Computed values

Within r2SCAN, a dilute Li impurity in Hf<sub>4</sub>SiC<sub>2</sub> (Cmcm) is found to have a solution energy of Li of 1.28 eV, an enthalpy of solution of Li at saturation of 1.28 eV and a lattice volume change per dissolved lithium atom of 1.5 Å3.